First-principles data

| crystal | space group | case | method | remark | result | experiment |
|---|---|---|---|---|---|---|
| TiO2(B) | C2/m | temperature: 300 | Boltzmann equation in r2SCAN | - | average lattice thermal conductivity at 300 K from the Boltzmann transport equation with r2SCAN 8.59 W/m-K; lattice thermal conductivity along the least conductive direction at 300 K (r2SCAN) 7.25 W/m-K; κph anisotropy (most conductive over least conductive direction) at T = 300 K in r2SCAN 1.5; mean fractional phonon linewidth ⟨Γ/ω⟩ at T = 300 K from r²SCAN 2.9 %; relative coherence contribution to the lattice thermal conductivity at 300 K (BTE, r2SCAN) 8.32 % | TiO2 (phase not stated): thermal conductivity 8.4 W/(m K) (300 K, not direction-resolved) |
| orthorhombic CdAg₂GeS₄ | Pmn2₁ | temperature: 300 | Boltzmann equation in r2SCAN | - | average lattice thermal conductivity at 300 K from the Boltzmann transport equation with r2SCAN 0.76 W/m-K; smallest eigenvalue of the κL tensor at 300 K (r2SCAN-BTE) 0.62 W/m-K; anisotropy factor κ_lat(max)/κ_lat(min) at T = 300 K from the BTE with the r2SCAN meta-GGA 1.44; average phonon linewidth-to-frequency ratio at 300 K from the Boltzmann transport equation with r2SCAN 4.49 %; relative coherence contribution to the lattice thermal conductivity at 300 K (BTE, r2SCAN) 16.93 % | - |
| tetragonal GaHg₂CuTe₄ | I4̄ | temperature: 300 | Boltzmann equation in r2SCAN+rVV10 | without scattering by electrons | average lattice thermal conductivity at 300 K from the Boltzmann transport equation with r2SCAN 1.28 W/m-K; smallest eigenvalue of the κL tensor at 300 K (r2SCAN-BTE) 1.28 W/m-K; anisotropy factor κ_lat(max)/κ_lat(min) at T = 300 K from the BTE with the r2SCAN meta-GGA 1.01 | - |
| tetragonal TiZnN₂ | I4̄2d | temperature: 300 | Boltzmann equation in r2SCAN | - | average lattice thermal conductivity at 300 K from the Boltzmann transport equation with r2SCAN 27.81 W/m-K; lattice thermal conductivity along the least conductive direction at 300 K (r2SCAN) 26.7 W/m-K; anisotropy factor κ_lat(max)/κ_lat(min) at T = 300 K from the BTE with the r2SCAN meta-GGA 1.13; average phonon linewidth-to-frequency ratio at 300 K from the Boltzmann transport equation with r2SCAN 1.13 %; relative coherence contribution to the lattice thermal conductivity at 300 K (BTE, r2SCAN) 0.72 % | - |
| GaAlO3 | P63/mmc | temperature: 300, grain: 20 | Boltzmann equation in r2SCAN | - | average lattice thermal conductivity at 300 K from the Boltzmann transport equation with r2SCAN 11.86 W/m-K; smallest eigenvalue of the κL tensor at 300 K (r2SCAN-BTE) 11.81 W/m-K; anisotropy factor κ_lat(max)/κ_lat(min) at T = 300 K from the BTE with the r2SCAN meta-GGA 1.01; average phonon linewidth-to-frequency ratio at 300 K from the Boltzmann transport equation with r2SCAN 2.19 %; relative coherence contribution to the lattice thermal conductivity at 300 K (BTE, r2SCAN) 4.66 %; r2SCAN orientationally averaged lattice thermal conductivity κ_lat for 20 nm grains at 300 K 6.4 W/m-K | - |
| orthorhombic Sn₃SeS₂ | Pnma | temperature: 300 | Boltzmann equation in r2SCAN+rVV10 | - | average lattice thermal conductivity at 300 K from the Boltzmann transport equation with r2SCAN 1.71 W/m-K; smallest eigenvalue of the κL tensor at 300 K (r2SCAN-BTE) 0.91 W/m-K; anisotropy factor κ_lat(max)/κ_lat(min) at T = 300 K from the BTE with the r2SCAN meta-GGA 3.41; average phonon linewidth-to-frequency ratio at 300 K from the Boltzmann transport equation with r2SCAN 2.13 %; relative coherence contribution to the lattice thermal conductivity at 300 K (BTE, r2SCAN) 9.28 % | - |
| cubic TaAu₃Te₄ | P4̄3m | temperature: 300 | Boltzmann equation in r2SCAN+rVV10 | - | average lattice thermal conductivity at 300 K from the Boltzmann transport equation with r2SCAN 1.83 W/m-K; smallest eigenvalue of the κL tensor at 300 K (r2SCAN-BTE) 1.83 W/m-K; anisotropy factor κ_lat(max)/κ_lat(min) at T = 300 K from the BTE with the r2SCAN meta-GGA 1.00; average phonon linewidth-to-frequency ratio at 300 K from the Boltzmann transport equation with r2SCAN 2.93 %; relative coherence contribution to the lattice thermal conductivity at 300 K (BTE, r2SCAN) 2.66 % | - |
| tetragonal Zn₅Te₄S | I4̄ | temperature: 300 | Boltzmann equation in r2SCAN | - | average lattice thermal conductivity at 300 K from the Boltzmann transport equation with r2SCAN 9.87 W/m-K; smallest eigenvalue of the κL tensor at 300 K (r2SCAN-BTE) 9.40 W/m-K; anisotropy factor κ_lat(max)/κ_lat(min) at T = 300 K from the BTE with the r2SCAN meta-GGA 1.08; average phonon linewidth-to-frequency ratio at 300 K from the Boltzmann transport equation with r2SCAN 1.16 %; relative coherence contribution to the lattice thermal conductivity at 300 K (BTE, r2SCAN) 0.86 % | - |
| chalcopyrite CdGeAs₂ | - | temperature: 300, grain: 50 | Boltzmann equation in r2SCAN | - | average lattice thermal conductivity at 300 K from the Boltzmann transport equation with r2SCAN 7.33 W/m-K; smallest eigenvalue of the κL tensor at 300 K (r2SCAN-BTE) 7.28 W/m-K; anisotropy factor κ_lat(max)/κ_lat(min) at T = 300 K from the BTE with the r2SCAN meta-GGA 1.02; average phonon linewidth-to-frequency ratio at 300 K from the Boltzmann transport equation with r2SCAN 1.30 %; relative coherence contribution to the lattice thermal conductivity at 300 K (BTE, r2SCAN) 1.63 %; r2SCAN orientationally averaged lattice thermal conductivity κ_lat for 50 nm grains at 300 K 2.3 W/m-K | thermal conductivity 4.2 W/(m K) (298 K) |
| rhombohedral MgCa₃Te₄ | R3̄m | temperature: 300 | Boltzmann equation in r2SCAN | - | average lattice thermal conductivity at 300 K from the Boltzmann transport equation with r2SCAN 3.20 W/m-K; lattice thermal conductivity along the least conductive direction at 300 K (r2SCAN) 2.98 W/m-K; anisotropy factor κ_lat(max)/κ_lat(min) at T = 300 K from the BTE with the r2SCAN meta-GGA 1.21; average phonon linewidth-to-frequency ratio at 300 K from the Boltzmann transport equation with r2SCAN 3.44 %; relative coherence contribution to the lattice thermal conductivity at 300 K (BTE, r2SCAN) 7.08 % | - |